First-principles data

crystal  space group  case  functional  frequency below which heat is carried (50%) [cm-1]  frequency below which heat is carried (90%) [cm-1]
CaGeO3  C2/c  at 600 K  r2SCAN  70  284
Ga4B6O15  R3, rhombohedral  temperature: 300 K  r2SCAN  66  126
Sr5Sb3F  I4/mcm, tetragonal  temperature: 600 K  r2SCAN+rVV10  39  115
Y3Cu3Sb4  I-43d, cubic  temperature: 300 K  r2SCAN  48  135
Hf2RuPdSb2  I-42d, tetragonal  temperature: 300 K  r2SCAN  58  126
YHf2F11  Ibam, orthorhombic  temperature: 300 K  r2SCAN  56  240
Lu6RuO12  R-3, rhombohedral  temperature: 600 K  r2SCAN  46  320
GeS  P21/m, monoclinic  temperature: 600 K  r2SCAN+rVV10  51  137
CsYZnSe3  Cmcm  at 300 K  r2SCAN+rVV10  46  133
ordered BeSn0.5Ge0.5P2  I-4, tetragonal  temperature: 300 K  r2SCAN  65  125
CoSbS  P213, cubic  temperature: 600 K  r2SCAN  77  118
Ge2O3  R-3, rhombohedral  temperature: 600 K  r2SCAN+rVV10  53  125
SrCuAs  P63/mmc  at 600 K  r2SCAN  65  124
AgSnO(PO4)  C2/c, monoclinic  temperature: 300 K  r2SCAN  73  264
CaAl2S4  Fddd  at 300 K  r2SCAN  53  202
CsCl-type BaTe  -  temperature: 300 K  r2SCAN+rVV10  46  80